Simulation summary

With DFT-r2SCAN, we obtain for mullite-type Bi2Ga2Al2O9 (600 K) a cubic forces at classical thermal displacements percent of harmonic of 20, a four phonon percent of heat carrying phonons scattering of 10 and a tunnelling percent of conductivity of 19. Calculations on LiZnN (space group F-43m) (at 600 K) with DFT-r2SCAN yield a cubic forces at classical thermal displacements percent of harmonic of 29, a four phonon percent of heat carrying phonons scattering of 28 and a tunnelling percent of conductivity of 7. Calculations on V4Fe2Si5 (space group Ibam) (300 K) with DFT-r2SCAN yield a cubic forces at classical thermal displacements percent of harmonic of 13, a four phonon percent of heat carrying phonons scattering of 3 and a tunnelling percent of conductivity of 4. With DFT-r2SCAN, we obtain for Bi2Al4O9 (space group Pbam) (at 600 K) a cubic forces at classical thermal displacements percent of harmonic of 18, a four phonon percent of heat carrying phonons scattering of 9 and a tunnelling percent of conductivity of 17. With DFT-r2SCAN, we obtain for Er3CuGeS7 (space group P63) (600 K) a cubic forces at classical thermal displacements percent of harmonic of 25, a four phonon percent of heat carrying phonons scattering of 13 and a tunnelling percent of conductivity of 25. With r2SCAN+rVV10, we obtain for spinel Y2CdSe4 (600 K) a cubic forces at classical thermal displacements percent of harmonic of 30, a four phonon percent of heat carrying phonons scattering of 23 and a tunnelling percent of conductivity of 13. With DFT-r2SCAN, we obtain for Sr4GaRuO8 (space group Cmmm) (600 K) a cubic forces at classical thermal displacements percent of harmonic of 22, a four phonon percent of heat carrying phonons scattering of 20 and a tunnelling percent of conductivity of 24. With DFT-r2SCAN, we obtain for Ba2Zr7O16 (space group R-3) (300 K) a cubic forces at classical thermal displacements percent of harmonic of 13, a four phonon percent of heat carrying phonons scattering of 4 and a tunnelling percent of conductivity of 14. Calculations on AgCuIn2Te2Se2 (space group C2) (300 K) with r2SCAN+rVV10 yield a cubic forces at classical thermal displacements percent of harmonic of 23, a four phonon percent of heat carrying phonons scattering of 27 and a tunnelling percent of conductivity of 5. Calculations on normal spinel MnGa2O4 (600 K) with r2SCAN+U yield a cubic forces at classical thermal displacements percent of harmonic of 21, a four phonon percent of heat carrying phonons scattering of 7 and a tunnelling percent of conductivity of 10. Calculations on Li2B2S5 (space group Cmcm) (300 K) with DFT-r2SCAN yield a cubic forces at classical thermal displacements percent of harmonic of 17 and a four phonon percent of heat carrying phonons scattering of 13. With DFT-r2SCAN, we obtain for Ba3ScRhO6 (space group R-3c) (at 600 K) a cubic forces at classical thermal displacements percent of harmonic of 21, a four phonon percent of heat carrying phonons scattering of 8 and a tunnelling percent of conductivity of 15. Calculations on In2GeSe (space group I-42d) (600 K) with r2SCAN+rVV10 yield a cubic forces at classical thermal displacements percent of harmonic of 28, a four phonon percent of heat carrying phonons scattering of 29 and a tunnelling percent of conductivity of 5. With DFT-r2SCAN, we obtain for Ba2V2O7 (space group P-1) (600 K) a cubic forces at classical thermal displacements percent of harmonic of 21, a four phonon percent of heat carrying phonons scattering of 24 and a tunnelling percent of conductivity of 55. With r2SCAN+rVV10, we obtain for PbS (space group P63mc) (300 K) a cubic forces at classical thermal displacements percent of harmonic of 24, a four phonon percent of heat carrying phonons scattering of 15 and a tunnelling percent of conductivity of 14. Calculations on stranskiite (CuZn2(AsO4)2) (300 K) with DFT-r2SCAN yield a cubic forces at classical thermal displacements percent of harmonic of 16, a four phonon percent of heat carrying phonons scattering of 8 and a tunnelling percent of conductivity of 5.